Calculated properties

DFT-PBEsol run on cubic LiNbCoAl (space group F-43m, #216), uniaxial [110] strain of -0.8% finished: calculated band gap = 0.47 eV
GW (G0W0@HSE06) run on monoclinic InTeS (space group P2_1/c, #14), start: HSE06 finished: calculated band gap = 0.80 eV
DFT-HSE06 run on tetragonal Mg30ZnCrO32 (space group P4/mmm, #123) finished: calculated band gap = 2.76 eV
DFT-r2SCAN run on orthorhombic SrAl3B (space group Pmmm, #47) finished: calculated band gap = 0.00 eV
r²SCAN+rVV10 run on tetragonal K2TiBr2Cl4 (space group I4/mmm, #139) finished: calculated band gap = 1.99 eV
sX-LDA run on trigonal In2GaNSb2 (space group P3m1, #156) finished: calculated band gap = 0.00 eV
DFT-HSE06 run on matlockite-type BaIF (space group P4/nmm) finished: calculated band gap = 4.98 eV
HISS run on tetragonal TiWMo2Si8 (space group P4/mmm, #123) finished: calculated band gap = 0.00 eV
DFT-HSE06 run on MgPt2Al (space group P4/mmm) finished: calculated band gap = 0.00 eV
DFT-HSE06 run on rhombohedral AgAsSe2 (space group R-3, #148) finished: calculated band gap = 1.66 eV [measured: AgAsSe2 (rocksalt (B1), Fm-3m): band gap = 0.9 eV]
DFT-r2SCAN run on CsRbK2ZnP2 (space group R3m) finished: calculated band gap = 1.11 eV
DFT-r2SCAN run on tetragonal Y5Hg4Tl (space group P4/mmm, #123) finished: calculated band gap = 0.00 eV
DFT-HSE06 run on monoclinic CsKO2Cl (space group Cm, #8), constrained to the CsRbO2Cl lattice finished: calculated band gap = 0.00 eV
DFT-HSE06 run on triclinic CuMn2Ti3(PO4)6 (space group P1, #1) finished: calculated band gap = 3.52 eV
G0W0 with spin-orbit coupling run on orthorhombic Sr3Zr2O7 (space group Cmc2_1, #36) finished: calculated band gap = 6.01 eV
DFT-HSE06 run on zircon (ZrSiO4) finished: calculated band gap = 6.49 eV [measured: band gap = 6.5 eV (body-centred tetragonal, approximate)]